Simulation summary

[DFT-PBEsol] AuAg4Ga in Amm2, Ge substituting for Ga, 1 in 6: density of states within about 0.4 eV of the Fermi level = 0.273 states/eV per atom
[DFT-r2SCAN] MgNbZn2 in P4/mmm, no. 123: density of states within about 0.4 eV of the Fermi level = 0.315 states/eV per atom
[AM05] AgSbS3 in C2/m, no. 12: density of states within about 0.4 eV of the Fermi level = 0.415 states/eV per atom
[DFT (LDA)] tin sesquiselenide (Sn2Se3) in R-3m, no. 166, neutral Sn vacancy (V(Sn)), supercell of 35 atoms: density of states within about 0.4 eV of the Fermi level = 0.350 states/eV per atom
[DFT-r2SCAN] CoNiCuAl3 in P4mm, no. 99, Fe on the Ni site (Fe(Ni)), sublattice concentration 1/4: density of states within about 0.4 eV of the Fermi level = 0.311 states/eV per atom, spin polarisation near the Fermi level = 8.66 %
[AM05] Ta3NbMn2Ru6 in I4mm, no. 107: density of states within about 0.4 eV of the Fermi level = 0.679 states/eV per atom, spin polarisation near the Fermi level = 14.86 %, largest spin moment on one atom = 3.536 μB
[DFT-PBEsol] PtNi5GeSi5 in Pm, no. 6: density of states within about 0.4 eV of the Fermi level = 0.283 states/eV per atom
[HISS] HfTi5N6 in P-6m2, no. 187: density of states within about 0.4 eV of the Fermi level = 0.235 states/eV per atom